formula	method	result
ZnTe, doped with 10^18.62 cm⁻³ As and 10^18.5 cm⁻³ Al, grown at 1000 °C with anion share 0.66	our DFT code (r2SCAN)	log10 of the holes per cm³ 18.96; acceptor level 0.0447 eV; log10 of the solubility per cm³ 20.05; supersaturation -0.437 eV
beryllium-doped BP with a dopant concentration of 10^18.95 cm⁻³, grown at 1100 °C and anion share 0.15	our DFT code (r2SCAN)	log10 of the holes per cm³ 18.77; acceptor level 0.0727 eV; log10 of the solubility per cm³ 19.44; supersaturation -0.256 eV
tantalum-doped WSe2 with a dopant concentration of 10^20.7 cm⁻³, grown at 1100 °C and anion share 0.7	VASP (PBEsol)	log10 of the holes per cm³ 20.70; log10 of the solubility per cm³ 21.18; supersaturation -0.346 eV
GaP, doped with 10^17.7 cm⁻³ Be, grown at 850 °C with anion share 0.45 and 10^−1 bar of hydrogen, annealed at 550 °C	our DFT code (r2SCAN)	log10 of the holes per cm³ 17.64; acceptor level 0.0392 eV; supersaturation -1.05 eV
aluminum-doped zinc-blende SiC (N_Al = 10^19.2 cm⁻³, T_growth = 1600 °C, anion share = 1)	our DFT code (r2SCAN)	log10 of the holes per cm³ 19.08; acceptor level 0.0839 eV; supersaturation -0.557 eV
MgTe with 48% ZnTe, doped with 10^18 cm⁻³ Li, grown at 500 °C with anion share 1	VASP (PBEsol with hybrid band edges)	log10 of the holes per cm³ 14.56; log10 of the compensating charge per cm³ 17.64; supersaturation -0.218 eV
beryllium-doped AlSb with a dopant concentration of 10^19.3 cm⁻³, grown at 900 °C and anion share 1	our DFT code (r2SCAN)	log10 of the holes per cm³ 19.30; log10 of the solubility per cm³ 20.36; supersaturation -0.547 eV
diamond (C), doped with 10^19.7 cm⁻³ B, grown at 1700 °C	VASP (PBEsol)	log10 of the holes per cm³ 18.77; log10 of the solubility per cm³ 20.32; supersaturation -0.574 eV
tantalum-doped WS2 with a dopant concentration of 10^17 cm⁻³, grown at 900 °C and anion share 0	VASP (PBEsol)	log10 of the holes per cm³ 16.80; supersaturation -1.57 eV
potassium-doped SnO with a dopant concentration of 10^17.5 cm⁻³, grown at 400 °C and anion share 1	VASP (PBEsol with hybrid band edges)	log10 of the holes per cm³ 17.48; supersaturation 0.0459 eV
tin-doped GaAs with a dopant concentration of 10^17 cm⁻³, grown at 800 °C and anion share 0.5	our DFT code (r2SCAN)	log10 of the holes per cm³ 7.258; acceptor level 0.0916 eV; supersaturation -0.446 eV
zinc-doped GaAs with a dopant concentration of 10^20.7 cm⁻³, grown at 1000 °C and anion share 0.6	VASP (PBEsol with hybrid band edges)	log10 of the holes per cm³ 20.31; log10 of the compensating charge per cm³ 20.09; log10 of the solubility per cm³ 20.44; supersaturation 0.0615 eV